Simulation summary

compound  space group  system  functional  κ_ph ∥ a [W m-1 K-1]  b-direction phonon thermal conductivity k_ph [W m-1 K-1]  lattice thermal conductivity along [001] [W m-1 K-1]
trigonal SrRuVO6  P3  at 300 K  DFT (r2SCAN)  5.1  5.1  3.2